Na2SnOsO6 in P-1 / r²SCAN / bulk modulus: 79 GPa
Zr$_4$Al$_2$S (001) in C2/m / the study of adsorption in HSE06+D4 (starting from r²SCAN's structures) / adsorption energy of H by HSE06+D4: -1.55 eV
LiSm2IrO6 in P21/c, neutral O vacancy, O-rich / r²SCAN / formation energy: 3.64 eV
SrP2 in P21/c, (001) surface, ending in half a plane of Sr over P / r²SCAN / tensile surface stress averaged over directions: 0.8 N/m
Ni$_3$Cu in P-6m2 / r²SCAN / states at the Fermi level per eV per atom of its element (Ni 3d): 0.89 / states at the Fermi level per eV per atom of its element (Cu 3d): 0.11
MgHf$_2$ZrN in P4/mmm / r²SCAN / states at the Fermi level per eV per atom of its element (Hf 5d): 0.71 / states at the Fermi level per eV per atom of its element (Zr 4d): 0.96 / states at the Fermi level per eV per atom of its element (N 2p): 0.11
Cd$_2$TeSe in I-42d, vacancy on the Se sublattice ($\mathrm{V_{Se}}$) / DD-RSH-CAM (remark: further charges may be stable) / transition level above valence band (+2/0): 1.21 eV / transition level below conduction band (+2/0): 0.67 eV
Au$_2$ZnAl in C2/m / r²SCAN / resistivity times mean free path along worst axis: 11.9 ×10⁻¹⁶ Ω m²
InGa2B2As5 in Cm, neutral As vacancy (site 1 of 5), 30-atom cell, from the pure elements / r²SCAN / formation energy: 0.50 eV
Y$_5$Ni$_2$In$_4$ in Pbam / r²SCAN / electrons per atom (filled shells, In 5p): 2.3 / band centre from the Fermi level (filled shells, In 5p): -2.15 eV
K$_2$NaLuP$_2$ in Ibam / r²SCAN+rVV10 shifted to the HSE06 gap / theoretical onset above band gap: 0.58 eV / onset of direct absorption at 10 per μm: 3.09 eV / direct absorption at 589 nm: 0.00 per μm / efficiency of an ideal solar cell 0.5 μm thick by direct absorption: 8.0 %
LuV2O6 in P-1 / r²SCAN+U / elastic constant (C24): 21.7 GPa / elastic constant (C25): 6.0 GPa / elastic constant (C26): -27.4 GPa / elastic constant (C34): 1.8 GPa / elastic constant (C35): 17.9 GPa / elastic constant (C36): -14.7 GPa
C$_{28}$H$_{22}$Cl$_2$N$_4$O$_8$Re$_2$ in P-1 / r²SCAN+rVV10 / hole mass (at 9° from [1−10]): 38 m_e
C$_{11}$H$_{18}$EuI$_2$N$_4$O$_3$ in P-1 / r²SCAN+rVV10 / electrons per atom (filled shells, N 2p): 3.2 / band centre from the valence band top (filled shells, N 2p): -6.05 eV / electrons per atom (filled shells, H 1s): 0.6 / band centre from the valence band top (filled shells, H 1s): -7.33 eV / electrons per atom (filled shells, Eu 5d): 1.0 / band centre from the valence band top (filled shells, Eu 5d): -5.09 eV
ZrHfGa$_6$ in P4/mmm / r²SCAN / phonon-limited resistivity at 300 K: 13.6 μΩ cm
Fe$_8$Pt in I4/mmm / r²SCAN / largest atomic moment: 2.91 μB / magnetisation: 2.37 T / size of the spin polarisation at Fermi level: 42 % / lead of parallel spins over the best other order: 195 meV per magnetic atom
CaAuAl in Pnma / WC (remark: doubtful: it includes the strain energy of another functional's geometry) / formation energy: -0.75 eV per atom
YNbAsO in P4/nmm / r²SCAN / magnetic moment: 0.00 μB per atom
NaCeCu$_2$F$_8$ in I422 / r²SCAN+U / nearest neighbours (Cu–F): 1.90 Å / nearest neighbours (Ce–F): 2.37 Å / nearest neighbours (Na–F): 2.42 Å
C10H8F2O2 in P-1 / r²SCAN+rVV10 / gap slope with pressure: -49.4 meV/GPa / theoretical gap slope with log volume: 0.72 eV / theoretical least direct gap slope with log volume: 0.63 eV / hydrostatic bulk modulus: 14.6 GPa
CuNbO$_3$ in C2/m, biaxially strained by +1.6% in the (001) plane / r²SCAN (remark: doubtful) / mean electronic relative permittivity: 5.755 / long-wavelength refractive index (mean over directions): 2.399
CuAg$_2$In$_4$ in C2/m / r²SCAN / absorption of a small sphere in water (400 to 700 nm): 9.4 μm²/μm³ / absorption of a small sphere in water (700 to 1350 nm): 2.0 μm²/μm³
Sr$_6$Si$_2$NCl in Fm-3m / r²SCAN+rVV10 / electron effective mass: 0.17 electron masses
Ti$_2$GeN in P6$_3$/mmc / r²SCAN / mean Bader charge (Ti): 1.49 e / mean Bader charge (Ge): -1.08 e / mean Bader charge (N): -1.90 e